Ba2BiSbO6 (R-3) / SevenNet-0 (machine-learned potential) / conventional cell volume (hexagonal axes, 30 atoms): 487.6 Å³ / volume per atom: 16.25 Å³
Ni2BrCl3 (P1) / r2SCAN+rVV10 / conventional cell volume: 125.7 Å³ / number of formula units Z: 1
ordered InAs0.8Sb0.2 (I-4, tetragonal) / r2SCAN meta-GGA / conventional cell volume (20 atoms): 594.8 Å³
La2ZrS5 (Pnma, orthorhombic) / rev-vdW-DF2 / conventional cell volume (Z = 4): 692.8 Å³
Na3LuTiO5 (C2, monoclinic) / HSE06 hybrid DFT / conventional cell volume (40 atoms): 478.4 Å³
SnGe (R-3m, rhombohedral) / DFT (PBEsol) / conventional cell volume (hexagonal axes): 345.4 Å³ / number of formula units Z: 6
Cd7BeSeTe7 (R3m, rhombohedral) / SevenNet-0 (machine-learned potential) / conventional cell volume (hexagonal axes): 1614 Å³ / number of atoms in the cell: 48
AgCdSb (F-43m, cubic) / r2SCAN meta-GGA / conventional cell volume: 290.0 Å³ / number of atoms in the cell: 12 / volume per atom: 24.17 Å³
CaCuAs (P6_3/mmc, hexagonal) / r2SCAN meta-GGA / conventional cell volume: 119.0 Å³ / number of formula units Z: 2
InGaZnO4 (R3m, rhombohedral) / DFT (PBEsol) / conventional cell volume (hexagonal axes): 245.0 Å³ / number of formula units Z: 3
La3O4Br (P4/mmm, tetragonal) / optB86b-vdW / conventional cell volume (Z = 1): 157.1 Å³
Pb2PtO4 (Pbam, orthorhombic) / r2SCAN+rVV10 / conventional cell volume (28 atoms): 440.7 Å³